DFT results

Calculations on FeCrV₄O₁₂ [No. 5] with r²SCAN+U yield a heat capacity at constant volume (50 K) of 41 J/(mol K), a heat capacity at constant volume (100 K) of 126 J/(mol K), a heat capacity at constant volume (200 K) of 254 J/(mol K), a heat capacity at constant volume (298 K) of 324 J/(mol K), a heat capacity at constant volume (600 K) of 407 J/(mol K) and a heat capacity at constant volume (1000 K) of 432 J/(mol K). With PBEsol+DMFT, we obtain for Co₃Ga [No. 225] a γel of 80.80 mJ/(mol K²). Calculations on MgPd₃In₃ [No. 166] with r²SCAN yield an energy above the convex hull of 69 meV/atom, a cohesive energy (E_coh) of 3.59 eV atom⁻¹, a total DOS at the Fermi energy of 0.39 per eV per atom, a Sommerfeld parameter γ from the bare DOS at EF of 6.44 mJ/(mol K²) and a crystallographic density Dx of 8.58 g/cm^3. Calculations on SrNi(SO₄)₂ [No. 148] with r²SCAN+U yield a heat capacity at constant volume (50 K) of 36 J/(mol K), a heat capacity at constant volume (100 K) of 92 J/(mol K), a heat capacity at constant volume (200 K) of 157 J/(mol K), a heat capacity at constant volume (298 K) of 197 J/(mol K), a heat capacity at constant volume (600 K) of 257 J/(mol K) and a heat capacity at constant volume (1000 K) of 282 J/(mol K). Calculations on Sr₂Au₇Ge [No. 115] with r²SCAN yield an energy above the convex hull of 94 meV/atom, a cohesive energy (E_coh) of 3.60 eV atom⁻¹, a total DOS at the Fermi energy of 0.32 per eV per atom, a Sommerfeld parameter γ from the bare DOS at EF of 7.5 mJ/(mol K²), a crystallographic density Dx of 12.04 g/cm^3 and a spin-orbit-corrected formation energy per atom of -0.456 eV atom⁻¹. Calculations on MoNi₂ [No. 191] with PET-OMAD-S (machine-learned potential) yield a lowest optical phonon frequency at Γ (imaginary shown as negative) of 115.2 cm-1, a directionally averaged linear coefficient of thermal expansion (CTE) at room temperature of 4.580 ppm/°C, an α⊥c(300 K) of 4.716 ppm/°C, a linear thermal expansivity along c at room temperature of 4.307 ppm/°C, a Grüneisen parameter at room temperature of 1.044 and a heat capacity at constant pressure (300 K) of 69.24 J/(mol K). With r²SCAN, we obtain for Zr8C3O2 [C2/m] an energy above the convex hull of 76 meV/atom, a cohesive energy (E_coh) of 7.06 eV atom⁻¹, a total DOS at the Fermi energy of 0.50 per eV per atom, a Sommerfeld parameter γ from the bare DOS at EF of 15.5 mJ/(mol K²) and a crystallographic density Dx of 6.61 g/cm^3. With r²SCAN, we obtain for BaRh₂B₂ [No. 139] a gravimetric heat capacity (T = 300 K) of 0.288 J g⁻¹ K⁻¹ and an electronic specific heat Cel of 1.0 J/(mol K). With r²SCAN, we obtain for amorphous Co59B30Fe11 (remark: a learned potential made the glass) a S_vib at room temperature of 2.74 k_B per atom and a zero-point energy (ZPE) of 55.2 meV/atom. With r²SCAN+U, we obtain for Ba₃PuNb₂O₉ [No. 164] an energy above the convex hull of 21 meV/atom, a total DOS at the Fermi energy of 0.20 per eV per atom, a Sommerfeld parameter γ from the bare DOS at EF of 6.9 mJ/(mol K²), a crystallographic density Dx of 7.20 g/cm^3 and a N(EF) with SOC of 0.20 per eV per atom. With r²SCAN, we obtain for BaPr₂ZnO₅ [No. 140] a phonon entropy Sph(50 K) of 19.8 J/(mol K), a phonon entropy Sph(100 K) of 70.2 J/(mol K), a phonon entropy Sph(200 K) of 165.6 J/(mol K), a phonon entropy Sph(298 K) of 237.6 J/(mol K), a phonon entropy Sph(600 K) of 381.6 J/(mol K) and a phonon entropy Sph(1000 K) of 493.2 J/(mol K). With r²SCAN, we obtain for LaMnZr2N4 [Cmcm] an energy above the convex hull of 24 meV/atom, a cohesive energy (E_coh) of 6.27 eV atom⁻¹, a total DOS at the Fermi energy of 0.25 per eV per atom, a Sommerfeld parameter γ from the bare DOS at EF of 4.64 mJ/(mol K²) and a crystallographic density Dx of 6.84 g/cm^3.